Calculated properties

Compound & Space group & Case & Method & Remark & Result \\
\hline
tetragonal ScHfTaO₆ & P4₂nm & - & DFT (r2SCAN) & - & hole mass (in the ab plane) 1.9 m_e; hole mass (along c) 2.3 m_e \\
orthorhombic GaBAsSb & Pmm2 & at 1.5 GPa & DFT (r2SCAN) & - & longest distance from Sb to its first shell of neighbours 2.548 Å; change in volume -1.772 % \\
La2TaNbN4O2 & Pm & on the lattice of Y2TaNbN4O2 & B3LYP & - & calculated smallest direct gap 3.640 eV \\
tetragonal AlInAs₂(112) [zincblende (110)] covered by tetragonal InGaAs₂(100) [zincblende (110)], lattice match 4 & - & - & r²SCAN+rVV10 with HSE06 band edges & not checked against measurements & valence offset (film less substrate) 0.31 eV; conduction offset (film less substrate) -0.53 eV \\